First-principles data

With HSE06 + spin-orbit coupling, we obtain for conduction-band electrons in barium tungstate-II (remark: The electrons are so heavy that they may hop rather than move in bands, which the calculation assumes) a maximum S²σ/τ at room temperature of 4.5 ×10¹⁰ W/(m K² s), a maximum S²σ/τ at 600 K of 4.0 ×10¹⁰ W/(m K² s) and a maximum S²σ/τ at 900 K of 3.6 ×10¹⁰ W/(m K² s). Calculations on electrons in Ge3Si2O(PO4)6 (P-31c) with r²SCAN + spin-orbit coupling yield a maximum S²σ/τ at room temperature of 3.4 ×10¹⁰ W/(m K² s), a maximum S²σ/τ at 600 K of 9.0 ×10¹⁰ W/(m K² s) and a maximum S²σ/τ at 900 K of 14 ×10¹⁰ W/(m K² s).